First-principles data

r2SCAN meta-GGA gives Ir₂Zn₃Ga (C2/c) an electronic density of states N(E_F) with SO coupling of 0.37 per eV per atom. r2SCAN meta-GGA gives Mg₂Pd₄SnSb (R3̄m) an electronic density of states N(E_F) with SO coupling of 0.34 per eV per atom. r2SCAN meta-GGA predicts that La₂Pd₃PtGa₄ (P4̄m2) has an electronic density of states N(E_F) with SO coupling of 0.63 per eV per atom. r²SCAN+rVV10 predicts that Y6Sb3AsS2 (C2/m) has an electronic density of states N(E_F) with SO coupling of 0.29 per eV per atom. r2SCAN meta-GGA gives Mg₅Ir₂AgIn₂ (P4/mbm) an electronic density of states N(E_F) with SO coupling of 0.28 per eV per atom. r2SCAN meta-GGA predicts that AmZnSbO (P4/nmm) has an electronic density of states N(E_F) with SO coupling of 0.85 per eV per atom. r2SCAN meta-GGA gives MoNi₆Pt (Fmmm) an electronic density of states N(E_F) with SO coupling of 0.86 per eV per atom. r²SCAN+rVV10 gives CuZrTe₂ (P2₁/m) an electronic density of states N(E_F) with SO coupling of 0.37 per eV per atom. r2SCAN meta-GGA predicts that Ta₃RhAl₂C (Fd3̄m) has an electronic density of states N(E_F) with SO coupling of 0.31 per eV per atom and an E_coh with spin-orbit coupling of 6.87 eV per atom. r²SCAN+rVV10 gives Tl2CuBrCl3 (Immm) an electronic density of states N(E_F) with SO coupling of 0.14 per eV per atom. r2SCAN meta-GGA predicts that Ni2IrGa3 (P4/mmm) has an electronic density of states N(E_F) with SO coupling of 0.35 per eV per atom. r2SCAN meta-GGA gives CrNi₅Ir₂ (Pbam) an electronic density of states N(E_F) with SO coupling of 1.10 per eV per atom and an E_coh with spin-orbit coupling of 4.89 eV per atom. r²SCAN+rVV10 predicts that NbNiTe₅ (Cmcm) has an electronic density of states N(E_F) with SO coupling of 0.29 per eV per atom. r²SCAN+rVV10 gives La3SbN (Cmmm) an electronic density of states N(E_F) with SO coupling of 0.60 per eV per atom. r2SCAN meta-GGA predicts that Nb₂AuAl (P4/mmm) has an electronic density of states N(E_F) with SO coupling of 0.64 per eV per atom. r2SCAN meta-GGA gives Ca₂CoIr₂ (Immm) an electronic density of states N(E_F) with SO coupling of 0.40 per eV per atom and an E_coh with spin-orbit coupling of 4.67 eV per atom. r2SCAN meta-GGA gives V₂NiPt₈ (Immm) an electronic density of states N(E_F) with SO coupling of 0.51 per eV per atom and an E_coh with spin-orbit coupling of 5.32 eV per atom. r2SCAN meta-GGA predicts that Ti2TaZn6 (P6/mmm) has an electronic density of states N(E_F) with SO coupling of 0.54 per eV per atom and an E_coh with spin-orbit coupling of 3.01 eV per atom. r2SCAN meta-GGA predicts that HfAlGe (Cmcm) has an electronic density of states N(E_F) with SO coupling of 0.42 per eV per atom. r²SCAN+rVV10 predicts that SmTe3 (Cmcm) has an electronic density of states N(E_F) with SO coupling of 0.24 per eV per atom. r2SCAN meta-GGA gives BaAu2InSn (P4/nmm) an electronic density of states N(E_F) with SO coupling of 0.52 per eV per atom. r2SCAN meta-GGA gives Ir₂Zn₅Ga (Immm) an electronic density of states N(E_F) with SO coupling of 0.28 per eV per atom. r2SCAN meta-GGA gives Ir₂TiSi (Cmcm) an electronic density of states N(E_F) with SO coupling of 0.34 per eV per atom and an E_coh with spin-orbit coupling of 6.38 eV per atom. r2SCAN meta-GGA gives ordered W₀.₃₁₂₅Mo₀.₆₈₇₅ (Pm) an electronic density of states N(E_F) with SO coupling of 0.52 per eV per atom. r2SCAN meta-GGA gives ZrTa2Ga4 (I4/mmm) an electronic density of states N(E_F) with SO coupling of 0.19 per eV per atom. r2SCAN meta-GGA predicts that BiPtS (P213) has an electronic density of states N(E_F) with SO coupling of 0.47 per eV per atom. r2SCAN meta-GGA predicts that HfCo₄Sn₆ (I4̄2m) has an electronic density of states N(E_F) with SO coupling of 0.48 per eV per atom. r2SCAN meta-GGA predicts that Ta2CuSi (Amm2) has an electronic density of states N(E_F) with SO coupling of 0.40 per eV per atom and an E_coh with spin-orbit coupling of 6.26 eV per atom. r2SCAN meta-GGA gives Pt6Cu5Ge (Cmmm) an electronic density of states N(E_F) with SO coupling of 0.36 per eV per atom. r2SCAN meta-GGA predicts that YPd14Sn (P4/mmm) has an electronic density of states N(E_F) with SO coupling of 0.95 per eV per atom. r2SCAN meta-GGA predicts that Bi₁₂O₁₆(AsO₄) (I23) has an electronic density of states N(E_F) with SO coupling of 0.17 per eV per atom. r2SCAN meta-GGA gives Ti₂TaIr₃ (Pmma) an electronic density of states N(E_F) with SO coupling of 0.84 per eV per atom and an E_coh with spin-orbit coupling of 6.81 eV per atom.